DFT results

| Formula | Space group | Theory | Remark | Result |
|---|---|---|---|---|
| NaSeH | Pbcm | SevenNet-l3i5 (machine-learned potential) | - | unit cell volume (Z = 4) 245.0 Å³ |
| GaAl$_3$N$_2$P$_2$ | P3m1, trigonal | MS1 | - | unit cell volume 123.9 Å³; number of formula units Z 1 |
| MgMn$_6$Ga$_2$Sn$_4$ | Amm2, orthorhombic | DFT (r2SCAN) | - | unit cell volume (Z = 2) 462.0 Å³ |
| Sc3InN4 | R-3m | DFT (PBE) | - | unit cell volume (hexagonal axes) 284.4 Å³; number of atoms in the cell 24 |
| Mg3CdZn2O6 | P3m1 | DFT (PBEsol) | - | unit cell volume (12 atoms) 150.4 Å³ |
| TiMoSi$_4$C$_6$ | Pmm2, orthorhombic | hybrid DFT (HSE06) | - | unit cell volume 133.3 Å³; number of atoms in the cell 12 |
| Ti$_6$ZnAl | Pm-3, cubic | DFT (PBEsol) | - | unit cell volume (8 atoms) 126.3 Å³ |
| LiCdFeF6 | P-31c | r²SCAN+U | - | unit cell volume 216.9 Å³; number of formula units Z 2 |
| GaScO$_3$ | R3c, rhombohedral | DFT-LDA | - | unit cell volume (hexagonal axes, 30 atoms) 310.7 Å³ |
| ScBN$_2$ | P3m1, trigonal | DFT-LDA | - | unit cell volume 71.06 Å³; number of formula units Z 2; volume per atom 8.883 Å³ |
| Rh3Zn2Sb | P-3m1 | DFT (r2SCAN) | - | unit cell volume (6 atoms) 87.23 Å³; volume per atom 14.54 Å³ |
| Ni$_2$CoSi | F-43m, cubic | HSEsol | - | unit cell volume 160.4 Å³; number of formula units Z 4 |
| PbBi | P4/mmm | DFT (PBE) | - | unit cell volume (2 atoms) 64.15 Å³ |
| Si$_7$C | P-43m, cubic | PET-MAD-S 1.6 (machine-learned potential) | - | unit cell volume (8 atoms) 137.9 Å³ |
| Sr2AsCl | R-3m | DFT (r2SCAN) | - | unit cell volume (hexagonal axes) 375.5 Å³; number of formula units Z 3; volume per atom 31.29 Å³ |
| Hf2N | P-3m1 | MACE-MPA-0 (machine-learned potential) | - | unit cell volume (Z = 1) 46.77 Å³; volume per atom 15.59 Å³ |
| TlVTe$_3$ | C222$_1$, orthorhombic | TM | - | unit cell volume 568.7 Å³; number of atoms in the cell 20; volume per atom 28.44 Å³ |
| PbAl$_2$O$_4$ | Ama2, orthorhombic | MACE-MPA-0 (machine-learned potential) | - | unit cell volume (28 atoms) 415.7 Å³ |
| fluorite CaF$_2$ | - | PET-MAD-S 1.6 (machine-learned potential) | - | unit cell volume (12 atoms) 162.0 Å³; volume per atom 13.50 Å³ |
| sulvanite-type Cu$_3$VSe$_4$ | - | DFT (r2SCAN) | - | unit cell volume 173.9 Å³; number of atoms in the cell 8 |
| VAsO$_5$ | P1, triclinic | DFT (r2SCAN) | - | unit cell volume (Z = 2) 211.0 Å³ |
| Ag3Zn6Ga2 | C2/m | DFT (r2SCAN) | - | unit cell volume (22 atoms) 359.7 Å³; volume per atom 16.35 Å³ |
| NbRu | P4/nmm, tetragonal | hybrid DFT (HSE06) | - | unit cell volume 63.09 Å³; number of atoms in the cell 4 |
| ReO3-type ScF$_3$ | - | DFT (PBEsol) | - | unit cell volume 65.00 Å³; number of formula units Z 1 |
| Li$_{16}$Mn$_7$WTe$_8$O$_{48}$ | P1, triclinic | r²SCAN+U | - | unit cell volume (Z = 1) 769.6 Å³; volume per atom 9.620 Å³ |
| Ba$_2$TaAs$_3$ | Pnma, orthorhombic | r²SCAN+rVV10 | - | unit cell volume (Z = 4) 745.7 Å³ |
| Fe$_6$AgNi | P-6m2, hexagonal | DFT (PBEsol) | - | unit cell volume (8 atoms) 90.90 Å³ |
| Lu$_2$S$_3$ | R-3, rhombohedral | r²SCAN+rVV10 | - | unit cell volume (hexagonal axes, 30 atoms) 725.2 Å³ |
| ordered Sc$_{0.6}$Al$_{0.4}$N | I4/mmm, tetragonal | DFT (PBEsol) | - | unit cell volume 204.2 Å³; number of atoms in the cell 20 |
| orthorhombic HgO | - | PBE+D3(BJ) | doubtful | unit cell volume (Z = 4) 134.6 Å³ |
| BiCl | C2/m, monoclinic | rVV10 | - | unit cell volume (16 atoms) 508.8 Å³ |
| NdN | Fm-3m | revPBE | - | unit cell volume 140.1 Å³; number of formula units Z 4 |